* La4Cu2LiZnSi4 (Imm2): r2SCAN formation enthalpy -0.65 eV per atom
* tetragonal strontium trisulfide (P-421m): PBEsol formation enthalpy -1.11 eV per atom
* La3InO6 (Cmc21): r2SCAN formation enthalpy -3.21 eV per atom
* monoclinic C12H22N2O3S (Pc): r²SCAN+rVV10 formation enthalpy -0.30 eV per atom
* Cu3AgCd2Si2Te8 (C2): PET-OMAD-S (machine-learned potential) formation enthalpy -0.11 eV per atom
* Fe3Pt (I4/mmm): r2SCAN formation enthalpy -0.16 eV per atom
* orthorhombic Ta2BC (Cmcm): r2SCAN formation enthalpy -0.74 eV per atom
* tetragonal Ta2Ni4AlGe5 (I4/mmm): PBEsol formation enthalpy -0.15 eV per atom
* cubic LiRh2Ga (Fm-3m): RPA@r²SCAN formation enthalpy -0.52 eV per atom
* tetragonal Hf3VCo4 (P4/mmm): LDA (remark: doubtful) formation enthalpy -0.30 eV per atom
* hexagonal Nb3CoAl3Si2 (P-62m): MACE-MPA-0 (machine-learned potential) formation enthalpy -0.52 eV per atom
* orthorhombic PdSeS (P212121): PBEsol formation enthalpy -0.30 eV per atom